Computed values

With r2SCAN, we obtain for tetragonal magnesium dicarbide (MgC2) (space group P42/mnm) a nearest-neighbour C–C distance of 1.25 Å and a shortest Mg–C distance of 2.16 Å. Calculations on S-site Br in orthorhombic silver orthothiophosphate (Ag3PS4) (space group Pmn21) (4b lattice site, (x, y, z) = (0.22, 0.66, 0.57), growth limit where this defect forms most easily) with r2SCAN with HSE06 band edges yield a ΔHf (EF = E_VBM + Eg/2) of 1.26 eV. With r2SCAN, we obtain for Ca5Ge3H (space group I4/mcm) a Ge 4s orbital occupancy per atom of 1.7, a centroid of the occupied Ge 4s PDOS (EF = 0) of -7.61 eV, a Ge 4p orbital occupancy per atom of 4.1, a centroid of the occupied Ge 4p PDOS (EF = 0) of -1.34 eV, a H 1s orbital occupancy per atom of 1.6 and a centroid of the occupied H 1s PDOS (EF = 0) of -4.00 eV. Calculations on cubic silicon diphosphate (SiP2O7) (space group Pa-3) with BLYP yield a length of lattice vector a of 7.776 Å. In the lab, it shows a = 7.48 Å (K6_1 type). With LDA, we obtain for monoclinic RuSe4 (space group C2/m) (+3% isotropic strain within the (001) plane) a calculated electronic band gap of 0.00 eV. With r2SCAN+rVV10, we obtain for tetragonal LaCu2Ga2 (space group P4/nmm) a modulus of rigidity (G) of 38 GPa and a Young's modulus (Y) of 101 GPa. With r2SCAN+rVV10, we obtain for a film of tetragonal NbP(001) on rhombohedral GaBO3(10-14) a shortest interatomic distance across the interface of 2.08 Å. Calculations on CaAgP3O9 (space group P-1) with r2SCAN yield an electric field gradient Vzz at Ag of 5.42 ×10²¹ V/m², an electric field gradient asymmetry η at the silver nucleus of 0.80, an electric field gradient Vzz at Ca of 1.51 ×10²¹ V/m², an electric field gradient asymmetry η at the calcium nucleus of 0.43, a modulus of the calcium nuclear quadrupole coupling e²Qq/h of 1.49 MHz and a frequency of the uppermost Ca NQR line of 0.314 MHz. With r2SCAN, we obtain for CuMgF5 (space group P21/c) a VB1–VB2 splitting in the spin channel of the VBM of 0.00 eV. Calculations on ScB12C2 (space group Imma) with HSE06 yield a max. abs. magnetic moment per Sc atom (within atomic spheres) of 0.34 μ_B. With r2SCAN, we obtain for monoclinic La3Pt4Si2 (space group C2/m) a C44 of 28.3 GPa, a C55 of 42.6 GPa, a C66 of 27.2 GPa, a C15 of -9.7 GPa, a C25 of -22.6 GPa and a C35 of -14.5 GPa. Calculations on triclinic BaSbH (space group P1) (+3% isotropic strain within the (010) plane) with PBEsol (remark: doubtful) yield a total energy per atom referenced to zero strain of 6.247 meV per atom.